First-principles data

1. CsZnCd3PAs2 [Fmmm, #69]: SevenNet-l3i5 (machine-learned potential) unit-cell volume 1726 Å³, number of atoms in the cell 64
2. AuSb3 [I4/mmm, #139]: MACE-MPA-0 (machine-learned potential) volume of the unit cell 200.8 Å³, number of atoms in the cell 8
3. Pb2SrCaTe4 [P2/m, #10]: r²SCANh unit cell volume 281.1 Å³, number of formula units Z 1, volume per atom 35.14 Å³
4. NbCo [P2/m, #10]: MACE-MPA-0 (machine-learned potential) volume of the unit cell (Z = 3) 85.70 Å³
5. MnAu4 [C2/m, #12]: HISS (remark: not the ground state) volume of the conventional unit cell (10 atoms) 173.7 Å³
6. rock-salt tin monotelluride [Fm-3m, #225]: PET-OMAD-S (machine-learned potential) unit cell volume (8 atoms) 247.7 Å³
7. CdCr2VO6 [R3, #146]: DFT (r2SCAN) unit-cell volume (hexagonal axes, 30 atoms) 312.5 Å³
8. Zn5S4Se [I-4m2, #119]: optB88-vdW unit-cell volume 421.9 Å³, number of formula units Z 2
9. RbSrCO3F [P-6m2, #187]: SevenNet-0+D3(BJ) (machine-learned potential) unit cell volume 117.6 Å³, number of formula units Z 1
10. MgVOsIr [Pmma, #51]: DFT (r2SCAN) unit cell volume (8 atoms) 113.2 Å³
11. GaAlN2 [Pmn2_1, #31]: DFT-PBEsol conventional cell volume 87.43 Å³, number of atoms in the cell 8
12. La4TiAsTe2 [P2/m, #10]: DFT-PBEsol unit cell volume 248.6 Å³, number of formula units Z 1
13. BaSiP2 [C2/c, #15]: r²SCAN+rVV10 unit-cell volume (Z = 16) 1570 Å³
14. Ni4Al [I4/m, #87]: MS-PBEl unit cell volume (10 atoms) 108.9 Å³
15. monoclinic double perovskite strontium yttrium niobate: hybrid DFT (HSE06) cell volume V 279.8 Å³, number of formula units Z 2
16. norbergite-type Fe3BO6: r²SCAN+U unit cell volume (40 atoms) 384.8 Å³, volume per atom 9.620 Å³
17. RbKRuBr6 [C2, #5]: r²SCAN+rVV10 unit cell volume (18 atoms) 661.0 Å³, volume per atom 36.72 Å³
18. SrInB2O6 [R-3, #148]: OFR2 volume of the unit cell (hexagonal axes, Z = 3) 373.9 Å³
19. 2H-cadmium(II) iodide: PBE+D3(BJ) cell volume V 106.3 Å³, number of atoms in the cell 3
20. SrRuO3 [I4/mcm]: SevenNet-0 (machine-learned potential) cell volume V (20 atoms) 250.9 Å³
21. ZrAuZn [I4mm, #107]: DFT-PBEsol unit cell volume (Z = 2) 104.1 Å³, volume per atom 17.34 Å³
22. KAgF2 [I4_1/amd, #141]: DFT (r2SCAN) volume of the unit cell 268.2 Å³, number of atoms in the cell 16
23. Mg2Si [P4/nmm]: vdW-DF3-opt1 conventional cell volume 119.0 Å³, number of formula units Z 2, volume per atom 19.83 Å³
24. ZrS2 [P63/mmc]: GFN1-xTB (tight binding) (remark: doubtful: it relaxed to a cell whose proportions differ from the given one's by over 8%) cell volume V 127.0 Å³, number of atoms in the cell 6
25. Sc2TiPt3 [Immm, #71]: r²SCAN+rVV10 unit cell volume 208.3 Å³, number of formula units Z 2, volume per atom 17.36 Å³
26. Pt2HfIn [P6_3/mmc, #194]: DFT (r2SCAN) volume of the unit cell 150.4 Å³, number of formula units Z 2
27. NdDy [R3m, #160]: r²SCAN+rVV10 volume of the conventional unit cell (hexagonal axes, Z = 9) 599.6 Å³, volume per atom 33.31 Å³
28. Ca3GeO5 [P-43m, #215]: DFT (r2SCAN) cell volume V (9 atoms) 129.0 Å³
29. Mg3PI3 [Pm, #6]: WC unit cell volume 241.0 Å³, number of atoms in the cell 7
30. LiMnTiI6 [P312, #149]: r²SCAN+U+rVV10 unit cell volume 298.4 Å³, number of atoms in the cell 9, volume per atom 33.16 Å³
31. V5Cr4Zn [P4/mmm, #123]: r²SCAN+rVV10 unit-cell volume (Z = 1) 123.6 Å³
32. Rb2Nb4O5F2 [I4/mmm, #139]: DFT-PBEsol unit cell volume 383.8 Å³, number of formula units Z 2